r²SCAN run on Ac1 Na1 O8 Tc2 (I-4) finished: atomisation energy per atom = 5.46 eV atom⁻¹, density ρ = 5.46 g/cc, SOC-corrected formation energy = -2.136 eV atom⁻¹
r²SCAN run on L12 Mn3Sb finished: calculated E_gap = 0.00 eV